* C11b tungsten disilicide, spin-orbit: if heavy: the Boltzmann equation for a metal (on r2SCAN's electron-phonon coupling, with PBEsol's spin-orbit correction) phonon-limited resistivity at 300 K in r2SCAN, with any correction for spin-orbit coupling 10.79 μΩ cm, phonon-limited resistivity at 300 K along the best direction in r2SCAN, with any correction for spin-orbit coupling 8.58 μΩ cm, ratio of the highest to the lowest resistivity by direction in r2SCAN, with any correction for spin-orbit coupling 1.44, mean free path of electrons at 300 K in r2SCAN, with any correction for spin-orbit coupling 51.2 nm, Drude lifetime of the electrons at 300 K 64.7 fs, resistivity at 300 K of a square wire 8 nm wide in r2SCAN, with any correction for spin-orbit coupling 29.2 μΩ cm